At the DFT (r2SCAN) level, Y6IrO12 (yttrium iridium oxide) in R-3 shows a Λ at κ_cum/κL = 0.5 (r2SCAN phonon BTE, 300 K) of 45.7 nm and a four-phonon (4ph) share of scattering among the phonons responsible for heat transport at room temperature from the Peierls–Boltzmann equation in r2SCAN of 6.8 %.
At the hybrid DFT (HSE06) level, the Mg-Sc-Ru compound MgSc2Ru in P4/mmm shows an elastic-constant Debye temperature TD of 392.9 K.
According to Boltzmann equation in PET-MAD, on a structure that the potential relaxed and DFT didn't, Pt3TiO8 (platinum titanium oxide) in Pmc21 (temperature: 300, grain: 50) has a direction-averaged lattice thermal conductivity at room temperature from the phonon BTE with a machine-learning interatomic potential of 27.35 W/mK, a maximum directional lattice thermal conductivity κ_lat at room temperature (BTE with MLIP force constants) of 41.18 W/mK, a lattice thermal conductivity along the least conductive direction at room temperature (BTE, machine-learned potential) of 14.88 W/mK, a ratio of κL along the most conductive direction to that along the least conductive at room temperature (Boltzmann transport, ML interatomic potential) of 2.77, an isotopically pure mean κL at room temperature (MLIP, BTE) of 27.54 W/mK and a mean relative phonon linewidth at room temperature (BTE, machine-learning potential) of 0.69 %.
According to r2SCAN+U, Sr(VO)2(PO4)2·4H2O in Cc has a modulus of rigidity (G) of 38.6 GPa, a Young's modulus of 99.8 GPa, a Poisson ratio (ν) of 0.29, a theoretical density of 3.14 g/cm³, a modulus of hydrostatic compression of 77.2 GPa and a universal anisotropy of 1.4.
According to DFT-PBEsol, ZrIn2Si in I4/mmm has a product of resistivity and electron mean free path, averaged over directions of 11.48 10⁻¹⁶ Ω m², an in-plane ρ0 × λ (⊥ c) of 11.67 10⁻¹⁶ Ω m², a ρλ along the c-axis of 11.12 10⁻¹⁶ Ω m², a Voigt-Reuss-Hill Poisson ratio ν_VRH of 0.299, a vL (polycrystal) of 4.660 km s⁻¹ and an aggregate shear-wave velocity VS of 2.493 km s⁻¹.
At the the study of a defect (r2SCAN, along one configuration coordinate) level, N substituting for O (N_O) in GeNb2O6 in C2/c shows a full width at half maximum of the defect emission at room temperature of 0.59 eV and a Huang-Rhys factor of the defect of 15.2.
According to r2SCAN+rVV10 and r2SCAN, Zr2Se3S3 in Pm has a largest thickness-shear coupling k² of 0.1 %, a maximum effective transverse piezoelectric coefficient e31,f of 0.07 C/m2 and a largest energy harvesting figure of merit e31,f²/ε of 0.03 GPa.
According to HSE06+D3, RbNaLiCuTe2 in P-4m2 has a formation energy from the elements of -0.93 eV per atom.
At the r2SCAN+rVV10 level, ZrGeTe3Se in Cmc21 shows an electron effective mass m* of 0.48 m0.
At the r2SCAN+rVV10 level, La4SiBr6 in Pbam shows a La 5d PDOS at EF (states/eV/La atom) of 0.85, a La 4f PDOS at EF (states/eV/La atom) of 0.084, a Si 3p PDOS at EF (states/eV/Si atom) of 0.049 and a Br 4p PDOS at EF (states/eV/Br atom) of 0.034.
According to r2SCAN with HSE06 band edges, F substituting for O (F_O) in BaZn3V2O8(OH)2 in R-3m (18h position, fractional coordinates 0.16, 0.84, 0.56) (remark: further charges may be stable; By its imaginary polar vibration the perfect crystal would distort at 0 K, and these numbers are for the undistorted form) has a ZPL (h⁺ capture at q = 0) of 3.34 eV, a Franck-Condon shift dFC for capture of a hole by a center of charge 0 of 1.34 eV, a ⟨ħω⟩ (h⁺ capture, initial q = 0) of 88 meV, a classical hole capture barrier from the configuration coordinate diagram (initial charge 0) of 0.75 eV, a vertical emission energy for radiative hole capture by the 0 state of 2.00 eV and a photoluminescence linewidth at room temperature for recombination of a valence-band hole with the defect in charge state 0 of 0.84 eV.
According to r2SCAN, for the best-conducting or the mean polarisation, LiMg4InSi in P4/mmm (remark: above a zero of ε1 at 0.68 eV that is too damped to count) has a lowest plasmon energy (best-conducting or mean polarization) of 12.27 eV.
At the hybrid DFT (HSE06) level, the Fe-Pd-Sn compound Fe2Pd8Sn in C2/m shows a calculated bandgap of 0.00 eV.
According to r2SCAN+rVV10, Fm-3m SrF2(110) on P-4m2 InGaAs2(100) [zincblende (110)], fit 3 has a work of separation of 0.385 J/m^2, a minimum distance across the interface d_min of 2.12 Å and an interface dipole of -1.81 eV.
At the DFT (r2SCAN) level, Pt12Si5 in I4/m (remark: has imaginary modes) shows a wavenumber of the most imaginary phonon mode of -64 cm-1 and a high-frequency edge of the phonon DOS of 421 cm-1.
At the r2SCAN+rVV10 level, Cu(111)/1L GaS shows an unrelaxed interfacial cleavage energy of 0.577 J/m^2, a sheet-to-surface distance of 2.43 Å, a WF of the contact of 5.05 eV and a vacuum level shift on adding the 2D layer of -0.953 eV.